DFT results

## monoclinic BaCrTeO₆ in C2
r²SCAN and HSE06 results
static k value: 12.5

## monoclinic BaLaAlSe₄ in P2₁/m
r²SCAN+rVV10 results
number of electrons in occupied 4p states per Se atom: 4.9
mean energy of the filled selenium 4p states measured from the valence band edge: -2.10 eV